Calculated properties

We ran DFT (r2SCAN) on monoclinic InGa$_{3}$NAs$_{3}$ (Pm, monoclinic) and found that its minimum first-shell distance around As is 2.408 angstrom and its longest As–neighbour distance in the first coordination sphere is 2.657 angstrom.